Simulation summary

Within rigid-ion Morse (force field), Ge₃SnO₈ (space group C2/m, No. 12) is found to have a cell volume V of 240.0 Å³ and a number of formula units Z of 2.
Pd₇Li (space group Fm3̄m, No. 225) was studied in r2SCAN+SOC, where its unit cell volume equals 466.4 Å³, its number of atoms in the cell equals 32 and its volume per atom equals 14.58 Å³.
Within r²SCAN, TaMoCo₄ (space group F4̄3m, No. 216) is found to have a conventional cell volume of 303.1 Å³ and a number of formula units Z of 4.
Sb₂S₂Te (space group I4/mmm, No. 139) was studied in r2SCAN+D4, where its volume of the unit cell equals 252.4 Å³ and its number of atoms in the cell equals 10.
SbNS₂Cl₆ (space group Immm, No. 71) was studied in r2SCAN+D3(BJ), where its unit-cell volume equals 510.8 Å³ and its number of formula units Z equals 2.
Within PBE, BaMgSi (space group P4/nmm) is found to have a unit cell volume of 170.5 Å³, a number of formula units Z of 2 and a volume per atom of 28.41 Å³.
Within vdW-DF-cx, BiSbSe2Te (space group P21/m) is found to have a cell volume (Z = 2) of 291.9 Å³.
Sn₂HfGeP₄ (space group Cm, No. 8) was studied in r2SCAN-L, where its volume of the unit cell (16 atoms) equals 420.7 Å³ and its volume per atom equals 26.29 Å³.
Within GFN1-xTB (tight binding), Ge is found to have a unit cell volume (8 atoms) of 195.1 Å³.
Sc5As4Te (space group Immm) was studied in r²SCAN, where its cell volume equals 431.0 Å³ and its number of formula units Z equals 2.
BaRu2Sb2 (space group I4/mmm) was studied in r2SCAN+rVV10, where its conventional cell volume (Z = 2) equals 240.8 Å³.
Within SevenNet-l3i5 (machine-learned potential), TiNbRu₄Al₂ (space group R3̄m, No. 166) is found to have a conventional cell volume (hexagonal axes) of 349.6 Å³ and a number of formula units Z of 3.
1T-HfS₂ was studied in r2SCAN+D3(BJ), where its volume of the unit cell (3 atoms) equals 66.54 Å³.
Within PBE, beta-HgS (space group F4̄3m, No. 216) is found to have a unit cell volume (Z = 4) of 216.6 Å³ and a volume per atom of 27.08 Å³.
SrCa₃O₄ (space group R3̄m, No. 166) was studied in r²SCAN, where its unit-cell volume (hexagonal axes) equals 350.2 Å³ and its number of formula units Z equals 3.
Within vdW-DF2, spinel CdFe₂O₄ (space group Fd3̄m, No. 227) is found to have a cell volume of 712.9 Å³ and a number of formula units Z of 8.
TcAgF₆ (space group R3̄, No. 148) was studied in PET-MAD-S 1.6 (machine-learned potential), where its unit cell volume (hexagonal axes) equals 347.8 Å³, its number of atoms in the cell equals 24 and its volume per atom equals 14.49 Å³.
NaAg₅F₈ (space group C2, No. 5) was studied in r²SCAN, where its unit cell volume (28 atoms) equals 371.0 Å³.
In2Al5As4P3 (space group R3m) was studied in PBEsol, where its unit-cell volume (hexagonal axes, 42 atoms) equals 973.2 Å³.
Within GFN1-xTB (tight binding), rock-salt TiC (space group Fm-3m) is found to have a conventional cell volume of 78.39 Å³ and a number of atoms in the cell of 8.
Within r²SCAN, Y₂Al₃InN₆ (space group C2/m, No. 12) is found to have a unit cell volume of 265.7 Å³, a number of formula units Z of 2 and a volume per atom of 11.07 Å³.
C₈HF₇N₂ (space group P3₂, No. 145) was studied in r2SCAN+rVV10, where its unit cell volume (54 atoms) equals 618.3 Å³ and its volume per atom equals 11.45 Å³.
Within PET-OMat-S (machine-learned potential), AlBN₂ (space group P3m1, No. 156) is found to have a cell volume of 33.44 Å³ and a number of atoms in the cell of 4.
SrRhZn (space group P4/nmm) was studied in r²SCAN, where its unit-cell volume equals 133.7 Å³ and its number of atoms in the cell equals 6.